| Crystal | Space group | Theory | Result |
|---|---|---|---|
| N3Th2Y2 | No. 166 | r2SCAN | volume of the conventional unit cell (hexagonal axes) 386.2 Å³; number of atoms in the cell 21 |
| HgW2Cl6 | Fm-3m | r2SCAN+rVV10 | volume of the conventional unit cell (Z = 4) 911.9 Å³; volume per atom 25.33 Å³ |
| cubic HfO3Pb | - | PET-OMat-S (machine-learned potential) | volume of the conventional unit cell (Z = 1) 71.62 Å³ |
| β-Mo2N | - | PBEsol | volume of the conventional unit cell 141.2 Å³; number of formula units Z 4 |